Simulation summary

With DFT (r2SCAN), we obtain for Sr4N2IF (space group R-3m) a m*$_{DOS}$ (electrons) of 0.37 m_e, an effective DOS N$_c$ (T = 300 K) of 5.5e+18 per cm³, a gap to the next-higher conduction band of 1.60 eV, a hole effective mass of 14 m_e, a m$_h$* (DOS) of 29 m_e and a 300 K effective density of valence-band states N$_V$ of 3.9e+21 per cm³.

With DFT (r2SCAN), we obtain for tetragonal Ba$_2$CuSi$_2$O$_7$ (space group P$\bar{4}$2$_1$m, no. 113) a m*$_{DOS}$ (electrons) of 26 m_e, an effective DOS N$_c$ (T = 300 K) of 3.4e+21 per cm³, a ΔE to next CB (same spin) of 2.51 eV, a hole effective mass of 4.7 m_e, a m$_h$* (DOS) of 9.0 m_e and a 300 K effective density of valence-band states N$_V$ of 6.8e+20 per cm³.

Calculations on CaLaMnRuO6 (space group Pc) with r²SCAN+U yield a m*$_{DOS}$ (electrons) of 0.56 m_e, an effective DOS N$_c$ (T = 300 K) of 1.1e+19 per cm³, a ΔE to next CB (same spin) of 0.02 eV, an exchange splitting between the conduction band minima of the two spin channels of 2.04 eV, a hole effective mass of 0.80 m_e and a m$_h$* (DOS) of 1.7 m_e.

With r²SCAN+rVV10, we obtain for cubic RbTaBr$_6$ (space group F$\bar{4}$3m, no. 216) a m*$_{DOS}$ (electrons) of 5.6 m_e, an effective DOS N$_c$ (T = 300 K) of 3.4e+20 per cm³, a gap to the next-higher conduction band of 0.00 eV, a hole effective mass of 1.6 m_e, a m$_h$* (DOS) of 6.7 m_e and a 300 K effective density of valence-band states N$_V$ of 4.4e+20 per cm³.

Calculations on monoclinic KCo(HCO$_2$)$_3$ (space group C2/c, no. 15) with r²SCAN+U yield a m*$_{DOS}$ (electrons) of 11 m_e, an effective DOS N$_c$ (T = 300 K) of 9.4e+20 per cm³, a ΔE to next CB (same spin) of 0.00 eV, an exchange splitting between the conduction band minima of the two spin channels of 0.89 eV, a hole effective mass of 6.2 m_e and a m$_h$* (DOS) of 7.9 m_e.

Calculations on monoclinic TlCaPS$_4$ (space group P2$_1$/m, no. 11) with r²SCAN+rVV10 yield a m*$_{DOS}$ (electrons) of 0.65 m_e, an effective DOS N$_c$ (T = 300 K) of 1.3e+19 per cm³, a gap to the next-higher conduction band of 0.51 eV, a hole effective mass of 1.5 m_e, a m$_h$* (DOS) of 3.7 m_e and a 300 K effective density of valence-band states N$_V$ of 1.8e+20 per cm³.

Calculations on orthorhombic TeO$_3$ (space group Pnna, no. 52) with DFT (r2SCAN) yield a m*$_{DOS}$ (electrons) of 0.45 m_e, an effective DOS N$_c$ (T = 300 K) of 7.5e+18 per cm³, a gap to the next-higher conduction band of 1.63 eV, a hole effective mass of 2.9 m_e, a m$_h$* (DOS) of 3.6 m_e and a 300 K effective density of valence-band states N$_V$ of 1.7e+20 per cm³.

With DFT (r2SCAN), we obtain for orthorhombic SrCuPuS$_3$ (space group Cmcm, no. 63) a m*$_{DOS}$ (electrons) of 5.3 m_e, an effective DOS N$_c$ (T = 300 K) of 3.1e+20 per cm³, a ΔE to next CB (same spin) of 0.04 eV, an exchange splitting between the conduction band minima of the two spin channels of 0.62 eV, a hole effective mass of 1.0 m_e and a m$_h$* (DOS) of 1.0 m_e.

With r²SCAN+rVV10, we obtain for MgAl2Se4 (space group I-4) a m*$_{DOS}$ (electrons) of 0.54 m_e, an effective DOS N$_c$ (T = 300 K) of 9.9e+18 per cm³, a gap to the next-higher conduction band of 0.05 eV, a hole effective mass of 2.1 m_e, a m$_h$* (DOS) of 11 m_e and a 300 K effective density of valence-band states N$_V$ of 9.6e+20 per cm³.

With r²SCAN+U, we obtain for orthorhombic CsMnPO$_3$F$_3$ (space group C222$_1$, no. 20) a m*$_{DOS}$ (electrons) of 6.8 m_e, an effective DOS N$_c$ (T = 300 K) of 4.4e+20 per cm³, a ΔE to next CB (same spin) of 0.33 eV, a hole effective mass of 39 m_e, a m$_h$* (DOS) of 10 m_e and a 300 K effective density of valence-band states N$_V$ of 8.5e+20 per cm³.

With DFT (r2SCAN), we obtain for orthorhombic FrRb$_2$F$_3$ (space group Immm, no. 71) a m*$_{DOS}$ (electrons) of 0.42 m_e, an effective DOS N$_c$ (T = 300 K) of 6.8e+18 per cm³, a gap to the next-higher conduction band of 1.80 eV, a hole effective mass of 1.5 m_e, a m$_h$* (DOS) of 11 m_e and a 300 K effective density of valence-band states N$_V$ of 8.7e+20 per cm³.

With r²SCAN+rVV10, we obtain for rhombohedral C$_{20}$H$_{24}$ (space group R$\bar{3}$, no. 148) a m*$_{DOS}$ (electrons) of 3.7 m_e, an effective DOS N$_c$ (T = 300 K) of 1.8e+20 per cm³, a gap to the next-higher conduction band of 0.00 eV, a hole effective mass of 3.7 m_e, a m$_h$* (DOS) of 9.9 m_e and a 300 K effective density of valence-band states N$_V$ of 7.9e+20 per cm³.

With DFT (r2SCAN), we obtain for AgZr2TeO8 (space group C2/m) a m*$_{DOS}$ (electrons) of 6.1 m_e, an effective DOS N$_c$ (T = 300 K) of 3.8e+20 per cm³, a ΔE to next CB (same spin) of 1.44 eV, a hole effective mass of 1.5 m_e, a m$_h$* (DOS) of 3.6 m_e and a 300 K effective density of valence-band states N$_V$ of 1.7e+20 per cm³.

With r²SCAN+U, we obtain for rhombohedral CoSnO$_3$ (space group R3c, no. 161) a m*$_{DOS}$ (electrons) of 0.29 m_e, an effective DOS N$_c$ (T = 300 K) of 3.8e+18 per cm³, a ΔE to next CB (same spin) of 1.83 eV, a hole effective mass of 4.7 m_e, a m$_h$* (DOS) of 7.1 m_e and a 300 K effective density of valence-band states N$_V$ of 4.7e+20 per cm³.

With r²SCAN+rVV10, we obtain for monoclinic K$_3$Er$_2$YS$_6$ (space group C2/m, no. 12) a m*$_{DOS}$ (electrons) of 1.4 m_e, an effective DOS N$_c$ (T = 300 K) of 4.1e+19 per cm³, a gap to the next-higher conduction band of 0.49 eV, a hole effective mass of 0.87 m_e, a m$_h$* (DOS) of 1.7 m_e and a 300 K effective density of valence-band states N$_V$ of 5.4e+19 per cm³.

With r²SCAN+U, we obtain for monoclinic NiSnF$_6$ (space group C2/m, no. 12) a m*$_{DOS}$ (electrons) of 0.59 m_e, an effective DOS N$_c$ (T = 300 K) of 1.1e+19 per cm³, a ΔE to next CB (same spin) of 0.56 eV, a hole effective mass of 18 m_e, a m$_h$* (DOS) of 14 m_e and a 300 K effective density of valence-band states N$_V$ of 1.3e+21 per cm³.

With DFT (r2SCAN), we obtain for rhombohedral Ba$_2$AcSbO$_6$ (space group R$\bar{3}$, no. 148) a m*$_{DOS}$ (electrons) of 0.41 m_e, an effective DOS N$_c$ (T = 300 K) of 6.7e+18 per cm³, a gap to the next-higher conduction band of 0.96 eV, a hole effective mass of 5.3 m_e, a m$_h$* (DOS) of 16 m_e and a 300 K effective density of valence-band states N$_V$ of 1.6e+21 per cm³.

Calculations on trigonal Ag$_2$CO$_3$ (space group P31c, no. 159) with DFT (r2SCAN) yield a m*$_{DOS}$ (electrons) of 0.85 m_e, an effective DOS N$_c$ (T = 300 K) of 2e+19 per cm³, a gap to the next-higher conduction band of 0.95 eV, a hole effective mass of 1.5 m_e, a m$_h$* (DOS) of 1.6 m_e and a 300 K effective density of valence-band states N$_V$ of 5e+19 per cm³.

Calculations on Y4Se7S (space group P1) with DFT (r2SCAN) yield a m*$_{DOS}$ (electrons) of 0.41 m_e, an effective DOS N$_c$ (T = 300 K) of 6.6e+18 per cm³, a gap to the next-higher conduction band of 0.71 eV, a hole effective mass of 0.16 m_e, a m$_h$* (DOS) of 1.7 m_e and a 300 K effective density of valence-band states N$_V$ of 5.5e+19 per cm³.

Calculations on tetragonal BaGdCuO$_2$(BO$_3$) (space group P4bm, no. 100) with DFT (r2SCAN) yield a m*$_{DOS}$ (electrons) of 1.8 m_e, an effective DOS N$_c$ (T = 300 K) of 6.1e+19 per cm³, a ΔE to next CB (same spin) of 2.85 eV, a hole effective mass of 0.58 m_e, a m$_h$* (DOS) of 2.2 m_e and a 300 K effective density of valence-band states N$_V$ of 8.2e+19 per cm³.

With r²SCAN+rVV10, we obtain for KTlZn2Cl8 (space group C2/m) a m*$_{DOS}$ (electrons) of 1.3 m_e, an effective DOS N$_c$ (T = 300 K) of 3.8e+19 per cm³, a gap to the next-higher conduction band of 3.32 eV, a hole effective mass of 7.2 m_e, a m$_h$* (DOS) of 6.3 m_e and a 300 K effective density of valence-band states N$_V$ of 3.9e+20 per cm³.

With r²SCAN+rVV10, we obtain for CsAu3Te2 (space group P-3m1) a m*$_{DOS}$ (electrons) of 0.61 m_e, an effective DOS N$_c$ (T = 300 K) of 1.2e+19 per cm³, a gap to the next-higher conduction band of 0.88 eV, a hole effective mass of 1.1 m_e, a m$_h$* (DOS) of 4.0 m_e and a 300 K effective density of valence-band states N$_V$ of 2e+20 per cm³.

Calculations on trigonal TlAgRhF$_6$ (space group P312, no. 149) with DFT (r2SCAN) yield a m*$_{DOS}$ (electrons) of 14 m_e, an effective DOS N$_c$ (T = 300 K) of 1.3e+21 per cm³, a ΔE to next CB (same spin) of 2.21 eV, a hole effective mass of 5.8 m_e, a m$_h$* (DOS) of 5.2 m_e and a 300 K effective density of valence-band states N$_V$ of 3e+20 per cm³.

Calculations on tetragonal Na$_2$TlInSe$_4$ (space group I$\bar{4}$, no. 82) with r²SCAN+rVV10 yield a m*$_{DOS}$ (electrons) of 0.25 m_e, an effective DOS N$_c$ (T = 300 K) of 3.2e+18 per cm³, a gap to the next-higher conduction band of 1.64 eV, a hole effective mass of 0.73 m_e, a m$_h$* (DOS) of 0.77 m_e and a 300 K effective density of valence-band states N$_V$ of 1.7e+19 per cm³.

Calculations on orthorhombic C$_2$H$_8$N$_2$S$_2$Zn$_2$ (space group Pbca, no. 61) with r²SCAN+rVV10 yield a m*$_{DOS}$ (electrons) of 0.46 m_e, an effective DOS N$_c$ (T = 300 K) of 8e+18 per cm³, a gap to the next-higher conduction band of 0.06 eV, a hole effective mass of 2.2 m_e, a m$_h$* (DOS) of 2.9 m_e and a 300 K effective density of valence-band states N$_V$ of 1.3e+20 per cm³.

With DFT (r2SCAN), we obtain for normal spinel Mg$_2$SnO$_4$ (space group Fd$\bar{3}$m, no. 227) a m*$_{DOS}$ (electrons) of 0.31 m_e, an effective DOS N$_c$ (T = 300 K) of 4.4e+18 per cm³, a gap to the next-higher conduction band of 2.06 eV, a hole effective mass of 2.4 m_e, a m$_h$* (DOS) of 7.9 m_e and a 300 K effective density of valence-band states N$_V$ of 5.5e+20 per cm³.

With r²SCAN+U, we obtain for monoclinic RbSrCrO$_4$ (space group P2$_1$/m, no. 11) a m*$_{DOS}$ (electrons) of 2.8 m_e, an effective DOS N$_c$ (T = 300 K) of 1.2e+20 per cm³, a ΔE to next CB (same spin) of 0.15 eV, an exchange splitting between the conduction band minima of the two spin channels of 0.80 eV, a hole effective mass of 12 m_e and a m$_h$* (DOS) of 8.4 m_e.

With DFT (r2SCAN), we obtain for RbB3N2H12 (space group P21/c) a m*$_{DOS}$ (electrons) of 2.0 m_e, an effective DOS N$_c$ (T = 300 K) of 7.1e+19 per cm³, a gap to the next-higher conduction band of 0.00 eV, a hole effective mass of 15 m_e, a m$_h$* (DOS) of 11 m_e and a 300 K effective density of valence-band states N$_V$ of 8.7e+20 per cm³.

With r²SCAN+U, we obtain for monoclinic Pb$_2$Mn$_3$(HPO$_4$)$_2$(PO$_4$)$_2$ (space group P2$_1$/c, no. 14) a m*$_{DOS}$ (electrons) of 2.4 m_e, an effective DOS N$_c$ (T = 300 K) of 9.4e+19 per cm³, a ΔE to next CB (same spin) of 0.02 eV, a hole effective mass of 26 m_e, a m$_h$* (DOS) of 11 m_e and a 300 K effective density of valence-band states N$_V$ of 9.3e+20 per cm³.

With DFT (r2SCAN), we obtain for tetragonal Hf$_3$Pd$_4$Sb$_4$ (space group I$\bar{4}$2m, no. 121) a m*$_{DOS}$ (electrons) of 0.41 m_e, an effective DOS N$_c$ (T = 300 K) of 6.5e+18 per cm³, a gap to the next-higher conduction band of 0.10 eV, a hole effective mass of 0.51 m_e, a m$_h$* (DOS) of 1.1 m_e and a 300 K effective density of valence-band states N$_V$ of 3e+19 per cm³.

Calculations on NaMg3AlMo5O20 (space group P-1) with DFT (r2SCAN) yield a m*$_{DOS}$ (electrons) of 12 m_e, an effective DOS N$_c$ (T = 300 K) of 1.1e+21 per cm³, a gap to the next-higher conduction band of 0.00 eV, a m$_h$* (DOS) of 13 m_e, a 300 K effective density of valence-band states N$_V$ of 1.2e+21 per cm³ and a splitting of the top two valence bands of 0.04 eV.

Calculations on C11H17ClO2 (space group P-1) with r²SCAN+rVV10 yield a m*$_{DOS}$ (electrons) of 4.9 m_e, an effective DOS N$_c$ (T = 300 K) of 2.7e+20 per cm³, a gap to the next-higher conduction band of 0.01 eV, a hole effective mass of 9.1 m_e, a m$_h$* (DOS) of 10 m_e and a 300 K effective density of valence-band states N$_V$ of 8.5e+20 per cm³.